1. spinel ZnIn2O4 (space group Fd-3m), Zn vacancy: r²SCAN with HSE06 band edges trap level E_t − E_v (-/2-) 1.51 eV, trap depth E_c − E_t (-/2-) 1.44 eV
2. trigonal BaHf(PO4)2 (space group P-3m1, no. 164), F_O, Wyckoff position 2d (1/3, 2/3, 0.06): DFT-HSE06 (remark: The perfect crystal gains by a distortion that a defect or a carrier set off in another calculation, so it is probably unstable at 0 K, and these numbers are for the undistorted form) trap level E_t − E_v (+/-) 4.59 eV, trap depth E_c − E_t (+/-) 1.67 eV
3. scheelite-type yttrium vanadate (space group I41/a, no. 88), Mo_V: r²SCAN with HSE06 band edges (remark: further charges may be stable) trap level E_t − E_v (+/0) 3.48 eV, trap depth E_c − E_t (+/0) 0.92 eV
4. diamond cubic elemental silicon (space group Fd-3m, no. 227), nearest-neighbor Au_Si–Sb_Si pair: DFT-HSE06 (remark: at or just beyond a band edge in HSE06) trap level E_t − E_v (-/2-) 1.18 eV, trap depth E_c − E_t (-/2-) -0.04 eV
5. trigonal Ba5Ta4O15 (space group P-3m1, no. 164), Ba_i: r²SCAN with HSE06 band edges trap level E_t − E_v (+/0) 4.52 eV, trap depth E_c − E_t (+/0) 0.01 eV
6. YCuSe2 (space group P2/m), interstitial Cu: DD-RSH-CAM trap level E_t − E_v (+/0) 1.86 eV, trap depth E_c − E_t (+/0) 0.02 eV
7. glassy ZrAlO (atomic ratio Zr:Al:O = 18.2:18.2:63.6), Mn_Zr, arithmetic mean over sites: DFT-HSE06 (remark: this method failed its lab check; a learned potential made the glass) trap level E_t − E_v (0/-) 1.45 eV, trap depth E_c − E_t (0/-) 3.82 eV, trap level E_t − E_v (-/2-) 2.92 eV, trap depth E_c − E_t (-/2-) 2.35 eV
8. tetragonal CdP2 (cadmium diphosphide) (space group I4122, no. 98), S_P: r²SCAN with HSE06 band edges trap level E_t − E_v (+/0) 1.35 eV, trap depth E_c − E_t (+/0) 0.02 eV
9. tetragonal PbTiO3 (space group P4mm), Cl on O's site, site 1b at 0.5 0.5 0.84: DFT-HSE06 (remark: further charges may be stable) trap level E_t − E_v (+/0) 2.32 eV, trap depth E_c − E_t (+/0) 0.80 eV
10. monoclinic Lu2SiO5 (lutetium monosilicate) (space group P21/c, no. 14), P_Si: DFT-HSE06 trap level E_t − E_v (+/-) 5.08 eV, trap depth E_c − E_t (+/-) 1.27 eV
11. w-aluminium nitride, nearest-neighbor B_Al–S_N pair: DFT-r2SCAN trap level E_t − E_v (+/-) 4.54 eV
12. CsK2Sb (space group Fm-3m), Sn on Sb's site: r²SCAN+rVV10 with HSE06 band edges trap level E_t − E_v (+/0) 0.42 eV, trap depth E_c − E_t (+/0) 1.35 eV, trap level E_t − E_v (0/-) 1.14 eV, trap depth E_c − E_t (0/-) 0.63 eV